Simulation summary

C₅H₅CoN₂S₂ (P2₁/c) was studied in r2SCAN+rVV10, where its DOS effective mass md* of the conduction band equals 8.6 m₀, its effective density of states in the conduction band at room temperature equals 6.4e+20 cm^-3, its energy separation to the next conduction band equals 0.00 eV, its effective hole mass equals 6.8 m₀, its valence band DOS mass equals 7.8 m₀ and its valence band effective density of states Nv at room temperature equals 5.5e+20 cm^-3.

Within DFT (r2SCAN), La₄VOSe₆ (P6₃mc) is found to have a DOS effective mass md* of the conduction band of 5.7 m₀, an effective density of states in the conduction band at room temperature of 3.4e+20 cm^-3, a splitting between the lowest CB and the next like-spin CB of 0.00 eV, an effective hole mass of 3.2 m₀, a valence band DOS mass of 5.3 m₀ and a valence band effective density of states Nv at room temperature of 3e+20 cm^-3.

K₂HgSnTe₂Se₂ (Fmm2) was studied in r2SCAN+rVV10, where its DOS effective mass md* of the conduction band equals 0.37 m₀, its effective density of states in the conduction band at room temperature equals 5.6e+18 cm^-3, its energy separation to the next conduction band equals 1.87 eV, its effective hole mass equals 0.72 m₀, its valence band DOS mass equals 2.9 m₀ and its valence band effective density of states Nv at room temperature equals 1.2e+20 cm^-3.

Mn(NH₃)₂Cl₂ (C2/m) was studied in r2SCAN+U+rVV10, where its DOS effective mass md* of the conduction band equals 0.42 m₀, its effective density of states in the conduction band at room temperature equals 6.8e+18 cm^-3, its splitting between the lowest CB and the next like-spin CB equals 0.27 eV, its effective hole mass equals 3.9 m₀, its valence band DOS mass equals 7.9 m₀ and its valence band effective density of states Nv at room temperature equals 5.5e+20 cm^-3.

Cs2TiBr2F4 (I4/mmm) was studied in r2SCAN+rVV10, where its DOS effective mass md* of the conduction band equals 22 m₀, its effective density of states in the conduction band at room temperature equals 2.7e+21 cm^-3, its energy separation to the next conduction band equals 0.00 eV, its effective hole mass equals 1.2 m₀, its valence band DOS mass equals 5.2 m₀ and its valence band effective density of states Nv at room temperature equals 3e+20 cm^-3.

Rb₆BrCl₅ (C2/m) was studied in r2SCAN+rVV10, where its DOS effective mass md* of the conduction band equals 0.42 m₀, its effective density of states in the conduction band at room temperature equals 6.8e+18 cm^-3, its energy separation to the next conduction band equals 1.79 eV, its effective hole mass equals 12 m₀, its valence band DOS mass equals 14 m₀ and its valence band effective density of states Nv at room temperature equals 1.3e+21 cm^-3.

Within r2SCAN+rVV10, Ca3Se2S (P-3m1) is found to have a DOS effective mass md* of the conduction band of 1.0 m₀, an effective density of states in the conduction band at room temperature of 2.6e+19 cm^-3, an energy separation to the next conduction band of 1.66 eV, an effective hole mass of 0.75 m₀, a valence band DOS mass of 1.2 m₀ and a valence band effective density of states Nv at room temperature of 3.2e+19 cm^-3.

YGaIrO6 (P-31c) was studied in DFT (r2SCAN), where its DOS effective mass md* of the conduction band equals 3.4 m₀, its effective density of states in the conduction band at room temperature equals 1.6e+20 cm^-3, its splitting between the lowest CB and the next like-spin CB equals 0.00 eV, its effective hole mass equals 2.6 m₀, its valence band DOS mass equals 4.2 m₀ and its valence band effective density of states Nv at room temperature equals 2.1e+20 cm^-3.

Within r2SCAN+U, Fe₂V₃O₈ (Cmc2₁) is found to have a DOS effective mass md* of the conduction band of 18 m₀, an effective density of states in the conduction band at room temperature of 1.9e+21 cm^-3, a splitting between the lowest CB and the next like-spin CB of 0.00 eV, an effective hole mass of 8.3 m₀, a valence band DOS mass of 7.6 m₀ and a valence band effective density of states Nv at room temperature of 5.3e+20 cm^-3.

Within DFT (r2SCAN), LiBa₂AgH₆ (Fm-3m) is found to have a DOS effective mass md* of the conduction band of 1.2 m₀, an effective density of states in the conduction band at room temperature of 3.4e+19 cm^-3, an energy separation to the next conduction band of 0.03 eV, an effective hole mass of 0.28 m₀, a valence band DOS mass of 0.59 m₀ and a valence band effective density of states Nv at room temperature of 1.1e+19 cm^-3.

Within DFT (r2SCAN), Sr₂CaO₃ (P-3m1) is found to have a DOS effective mass md* of the conduction band of 1.2 m₀, an effective density of states in the conduction band at room temperature of 3.5e+19 cm^-3, an energy separation to the next conduction band of 2.00 eV, an effective hole mass of 1.5 m₀, a valence band DOS mass of 2.9 m₀ and a valence band effective density of states Nv at room temperature of 1.2e+20 cm^-3.

RbTl₂Br₄ (P2/m) was studied in r2SCAN+rVV10, where its DOS effective mass md* of the conduction band equals 2.6 m₀, its effective density of states in the conduction band at room temperature equals 1e+20 cm^-3, its splitting between the lowest CB and the next like-spin CB equals 2.97 eV, its effective hole mass equals 2.1 m₀, its valence band DOS mass equals 7.3 m₀ and its valence band effective density of states Nv at room temperature equals 4.9e+20 cm^-3.

Within DFT (r2SCAN), Mg3N2 (Ia-3) is found to have a DOS effective mass md* of the conduction band of 0.22 m₀, an effective density of states in the conduction band at room temperature of 2.5e+18 cm^-3, an energy separation to the next conduction band of 1.06 eV, an effective hole mass of 4.4 m₀, a valence band DOS mass of 16 m₀ and a valence band effective density of states Nv at room temperature of 1.6e+21 cm^-3.

Sr₂TmBiO₆ (R-3) was studied in DFT (r2SCAN), where its DOS effective mass md* of the conduction band equals 0.61 m₀, its effective density of states in the conduction band at room temperature equals 1.2e+19 cm^-3 and its energy separation to the next conduction band equals 3.43 eV.

Within r2SCAN+rVV10, C₁₁H₁₂F₂O₄ (C2) is found to have a DOS effective mass md* of the conduction band of 3.8 m₀, an effective density of states in the conduction band at room temperature of 1.8e+20 cm^-3, an energy separation to the next conduction band of 0.17 eV, an effective hole mass of 4.3 m₀, a valence band DOS mass of 6.7 m₀ and a valence band effective density of states Nv at room temperature of 4.4e+20 cm^-3.

Within DFT (r2SCAN), NaCu(SO4)F (C2/c) is found to have a DOS effective mass md* of the conduction band of 21 m₀, an effective density of states in the conduction band at room temperature of 2.5e+21 cm^-3, a splitting between the lowest CB and the next like-spin CB of 3.47 eV, an effective hole mass of 16 m₀, a valence band DOS mass of 21 m₀ and a valence band effective density of states Nv at room temperature of 2.4e+21 cm^-3.

Ta4OTe9I4 (C2/c) was studied in r2SCAN+rVV10, where its DOS effective mass md* of the conduction band equals 3.2 m₀, its effective density of states in the conduction band at room temperature equals 1.4e+20 cm^-3, its energy separation to the next conduction band equals 0.00 eV, its effective hole mass equals 1.6 m₀, its valence band DOS mass equals 3.7 m₀ and its valence band effective density of states Nv at room temperature equals 1.8e+20 cm^-3.

Within r2SCAN+U+rVV10, CsTlV₂Br₈ (R-3) is found to have a DOS effective mass md* of the conduction band of 9.6 m₀, an effective density of states in the conduction band at room temperature of 7.5e+20 cm^-3, a splitting between the lowest CB and the next like-spin CB of 0.00 eV, an energy separation to the opposite-spin conduction band minimum of 0.92 eV, an effective hole mass of 3.9 m₀ and a valence band DOS mass of 5.3 m₀.

Ba₄PSe₂Br (P2/m) was studied in r2SCAN+rVV10, where its DOS effective mass md* of the conduction band equals 0.53 m₀, its effective density of states in the conduction band at room temperature equals 9.8e+18 cm^-3, its energy separation to the next conduction band equals 1.19 eV, its effective hole mass equals 0.79 m₀, its valence band DOS mass equals 1.1 m₀ and its valence band effective density of states Nv at room temperature equals 2.7e+19 cm^-3.

Within r2SCAN+rVV10, MgZnTe₂ (Pmc2₁) is found to have a DOS effective mass md* of the conduction band of 0.18 m₀, an effective density of states in the conduction band at room temperature of 2e+18 cm^-3, an energy separation to the next conduction band of 0.30 eV, an effective hole mass of 0.94 m₀, a valence band DOS mass of 1.2 m₀ and a valence band effective density of states Nv at room temperature of 3.3e+19 cm^-3.

Ag₂SiTe₃ (Cc) was studied in r2SCAN+rVV10, where its DOS effective mass md* of the conduction band equals 0.13 m₀, its effective density of states in the conduction band at room temperature equals 1.1e+18 cm^-3, its energy separation to the next conduction band equals 0.58 eV, its effective hole mass equals 0.50 m₀, its valence band DOS mass equals 1.2 m₀ and its valence band effective density of states Nv at room temperature equals 3.1e+19 cm^-3.

Within DFT (r2SCAN), CaAl12Si4O27 (P-3) is found to have a DOS effective mass md* of the conduction band of 0.46 m₀, an effective density of states in the conduction band at room temperature of 7.8e+18 cm^-3, an energy separation to the next conduction band of 0.66 eV, an effective hole mass of 8.4 m₀, a valence band DOS mass of 18 m₀ and a valence band effective density of states Nv at room temperature of 1.9e+21 cm^-3.

Within DFT (r2SCAN), La(SeO4)F (C2/m) is found to have a DOS effective mass md* of the conduction band of 3.0 m₀, an effective density of states in the conduction band at room temperature of 1.3e+20 cm^-3, an energy separation to the next conduction band of 0.43 eV, an effective hole mass of 7.7 m₀, a valence band DOS mass of 9.4 m₀ and a valence band effective density of states Nv at room temperature of 7.2e+20 cm^-3.

PdCrTaO6 (P42nm) was studied in r2SCAN+U, where its DOS effective mass md* of the conduction band equals 1.2 m₀, its effective density of states in the conduction band at room temperature equals 3.1e+19 cm^-3, its splitting between the lowest CB and the next like-spin CB equals 0.12 eV, its effective hole mass equals 8.7 m₀, its valence band DOS mass equals 9.8 m₀ and its valence band effective density of states Nv at room temperature equals 7.6e+20 cm^-3.

Within r2SCAN+rVV10, (NH4)2SO4 (Pnma) is found to have a DOS effective mass md* of the conduction band of 0.51 m₀, an effective density of states in the conduction band at room temperature of 9.2e+18 cm^-3, an energy separation to the next conduction band of 1.27 eV, an effective hole mass of 28 m₀, a valence band DOS mass of 20 m₀ and a valence band effective density of states Nv at room temperature of 2.3e+21 cm^-3.

NaAg₂SbCl₆ (R3) was studied in r2SCAN+rVV10, where its DOS effective mass md* of the conduction band equals 2.4 m₀, its effective density of states in the conduction band at room temperature equals 9.3e+19 cm^-3, its energy separation to the next conduction band equals 0.25 eV, its effective hole mass equals 4.1 m₀, its valence band DOS mass equals 14 m₀ and its valence band effective density of states Nv at room temperature equals 1.3e+21 cm^-3.

Within DFT (r2SCAN), Cs₄Mo₅O₁₅(P₂O₇) (C222₁) is found to have a DOS effective mass md* of the conduction band of 7.5 m₀, an effective density of states in the conduction band at room temperature of 5.1e+20 cm^-3, an energy separation to the next conduction band of 0.00 eV, a valence band DOS mass of 13 m₀, a valence band effective density of states Nv at room temperature of 1.1e+21 cm^-3 and a VB1–VB2 splitting of 0.00 eV.

C18H14O2 (P-1) was studied in r2SCAN+rVV10, where its DOS effective mass md* of the conduction band equals 4.8 m₀, its effective density of states in the conduction band at room temperature equals 2.6e+20 cm^-3, its energy separation to the next conduction band equals 0.15 eV, its effective hole mass equals 4.4 m₀, its valence band DOS mass equals 4.9 m₀ and its valence band effective density of states Nv at room temperature equals 2.7e+20 cm^-3.

C₁₆H₁₄F₆N₄O₆S₂Te₂ (P-1) was studied in r2SCAN+rVV10, where its DOS effective mass md* of the conduction band equals 7.1 m₀, its effective density of states in the conduction band at room temperature equals 4.8e+20 cm^-3, its energy separation to the next conduction band equals 0.52 eV, its effective hole mass equals 4.7 m₀, its valence band DOS mass equals 4.6 m₀ and its valence band effective density of states Nv at room temperature equals 2.5e+20 cm^-3.

Within r2SCAN+rVV10, Ba₂Sr₂Bi₂Se (I4/mmm) is found to have a DOS effective mass md* of the conduction band of 0.36 m₀, an effective density of states in the conduction band at room temperature of 5.4e+18 cm^-3, an energy separation to the next conduction band of 0.33 eV, an effective hole mass of 0.53 m₀, a valence band DOS mass of 1.4 m₀ and a valence band effective density of states Nv at room temperature of 4.2e+19 cm^-3.

Ta₃V(PO₄)₆ (P1) was studied in r2SCAN+U, where its DOS effective mass md* of the conduction band equals 11 m₀, its effective density of states in the conduction band at room temperature equals 8.9e+20 cm^-3, its splitting between the lowest CB and the next like-spin CB equals 0.48 eV, its energy separation to the opposite-spin conduction band minimum equals 0.53 eV, its valence band DOS mass equals 17 m₀ and its valence band effective density of states Nv at room temperature equals 1.8e+21 cm^-3.

Within DFT (r2SCAN), CsRb2AsF6 (P21/c) is found to have a DOS effective mass md* of the conduction band of 6.8 m₀, an effective density of states in the conduction band at room temperature of 4.4e+20 cm^-3, an energy separation to the next conduction band of 0.00 eV, an effective hole mass of 4.9 m₀, a valence band DOS mass of 8.1 m₀ and a valence band effective density of states Nv at room temperature of 5.8e+20 cm^-3.